DFT results

r2SCAN+rVV10 predicts that H5BNCl [#36] has an electrons per atom (filled shells, Cl 3p) of 5.4 and a band centre from the valence band top (filled shells, Cl 3p) of -1.77 eV.
r2SCAN meta-GGA gives Ca3Pd4Si2 [C2/m] an electrons per atom (filled shells, Pd 4d) of 9.5, a band centre from the Fermi level (filled shells, Pd 4d) of -3.42 eV, an electrons per atom (filled shells, Si 3p) of 3.2 and a band centre from the Fermi level (filled shells, Si 3p) of -3.13 eV.
r2SCAN meta-GGA gives ordered Pd3Ga0.5Al0.5 [#123] an electrons per atom (filled shells, Pd 4d) of 9.3, a band centre from the Fermi level (filled shells, Pd 4d) of -2.78 eV, an electrons per atom (filled shells, Ga 4s) of 1.2, a band centre from the Fermi level (filled shells, Ga 4s) of -6.32 eV, an electrons per atom (filled shells, Ga 4p) of 1.9 and a band centre from the Fermi level (filled shells, Ga 4p) of -3.84 eV.
r2SCAN meta-GGA predicts that ZnAl5 [P4/mmm] has an electrons per atom (filled shells, Zn 3d) of 9.9, a band centre from the Fermi level (filled shells, Zn 3d) of -7.99 eV, an electrons per atom (filled shells, Al 3p) of 2.2 and a band centre from the Fermi level (filled shells, Al 3p) of -4.51 eV.
r2SCAN+rVV10 predicts that Rb3PS4 [#62] has an electrons per atom (filled shells, Rb 4p) of 6.0, a band centre from the valence band top (filled shells, Rb 4p) of -10.14 eV, an electrons per atom (filled shells, P 3p) of 2.8, an electrons per atom (filled shells, S 3p) of 4.9 and a band centre from the valence band top (filled shells, S 3p) of -1.60 eV.
r2SCAN+rVV10 predicts that Y2Bi4S9 [P-3c1] has an electrons per atom (filled shells, Y 4d) of 1.7, an electrons per atom (filled shells, Bi 6s) of 2.0, a band centre from the valence band top (filled shells, Bi 6s) of -10.23 eV, an electrons per atom (filled shells, Bi 6p) of 2.1, an electrons per atom (filled shells, S 3p) of 4.7 and a band centre from the valence band top (filled shells, S 3p) of -2.49 eV.
r2SCAN+rVV10 gives RbGeTaS5 [#2] an electrons per atom (filled shells, S 3p) of 4.6 and a band centre from the valence band top (filled shells, S 3p) of -2.04 eV.
r2SCAN meta-GGA predicts that RhAuAl2 [Cm] has an electrons per atom (filled shells, Rh 4d) of 8.5, a band centre from the Fermi level (filled shells, Rh 4d) of -2.83 eV, an electrons per atom (filled shells, Au 5d) of 9.5, a band centre from the Fermi level (filled shells, Au 5d) of -6.11 eV, an electrons per atom (filled shells, Al 3p) of 2.2 and a band centre from the Fermi level (filled shells, Al 3p) of -4.53 eV.
r2SCAN meta-GGA gives Pt8Ba2Ge [#38] an electrons per atom (filled shells, Ge 4p) of 2.9 and a band centre from the Fermi level (filled shells, Ge 4p) of -3.91 eV.
r2SCAN meta-GGA gives CePaCo2P2 [P-3m1] an electrons per atom (filled shells, Ce 5d) of 2.4, a band centre from the Fermi level (filled shells, Ce 5d) of -2.74 eV, an electrons per atom (filled shells, Ce 4f) of 1.1, a band centre from the Fermi level (filled shells, Ce 4f) of -0.66 eV, an electrons per atom (filled shells, Pa 6d) of 3.3 and an electrons per atom (filled shells, Pa 5f) of 1.7.
r2SCAN meta-GGA predicts that Al4Ga5Zn2 [#2] has an electrons per atom (filled shells, Zn 3d) of 9.9, a band centre from the Fermi level (filled shells, Zn 3d) of -7.92 eV, an electrons per atom (filled shells, Ga 4s) of 1.2, a band centre from the Fermi level (filled shells, Ga 4s) of -5.59 eV, an electrons per atom (filled shells, Ga 4p) of 2.0 and a band centre from the Fermi level (filled shells, Ga 4p) of -4.57 eV.
r2SCAN meta-GGA gives KCsB8O12F2 [#150] an electrons per atom (filled shells, Cs 5p) of 6.0, a band centre from the valence band top (filled shells, Cs 5p) of -5.49 eV, an electrons per atom (filled shells, K 3p) of 6.0, a band centre from the valence band top (filled shells, K 3p) of -10.49 eV, an electrons per atom (filled shells, B 2p) of 1.1 and a band centre from the valence band top (filled shells, B 2p) of -4.64 eV.